Calculated properties

DFT (r2SCAN) run on Pa3Ge7Si2 (P4/mmm) finished: volume of the conventional unit cell = 225.7 Å³, number of atoms in the cell = 12
DFT (r2SCAN) run on TaAg3Te4 (P-43m) finished: unit cell volume (8 atoms) = 268.1 Å³
DFT (r2SCAN) run on ZnSr (Pnma) finished: unit cell volume (8 atoms) = 251.4 Å³
DFT (PBE) run on Mo5Ge3 (P6_3/mcm) finished: unit cell volume = 247.4 Å³, number of atoms in the cell = 16
DFT-LDA run on NiV (P4/mmm) finished: unit cell volume (2 atoms) = 22.13 Å³
DFT (r2SCAN) run on Rb3B12H12Br (R-3m) finished: unit cell volume (hexagonal axes) = 1021 Å³, number of atoms in the cell = 84
DFT (r2SCAN) run on wurtzite copper hydride finished: volume of the conventional unit cell (4 atoms) = 31.48 Å³, volume per atom = 7.870 Å³
DFT (PBEsol) run on NiTi2S4 (C2/m) finished: unit cell volume (14 atoms) = 213.8 Å³
DFT-LDA run on Ir2In2B (Immm) finished: unit-cell volume (10 atoms) = 154.2 Å³
DFT (r2SCAN) run on BeMg2P2 (P3m1) finished: cell volume V = 88.74 Å³, number of atoms in the cell = 5, volume per atom = 17.75 Å³
mBEEF run on SnSi5C6 (P31m) finished: volume of the unit cell = 132.6 Å³, number of atoms in the cell = 12, volume per atom = 11.05 Å³
PET-OMat-S (machine-learned potential) run on Fe3Mn (R-3m) finished: unit-cell volume (hexagonal axes) = 134.2 Å³, number of atoms in the cell = 12
PET-OMat-S+D3(BJ) (machine-learned potential) run on Au3KCs2Br6 (C2/m) finished: unit cell volume (Z = 2) = 1223 Å³
DFT (r2SCAN) run on Hg2MgLi3 (P-3m1) finished: cell volume (Z = 1) = 109.3 Å³
SevenNet-0 (machine-learned potential) run on Heusler AlFe2V finished: conventional cell volume (16 atoms) = 186.1 Å³
DFT (PBEsol) run on B2 RuAl (Pm-3m) finished: unit cell volume (2 atoms) = 26.36 Å³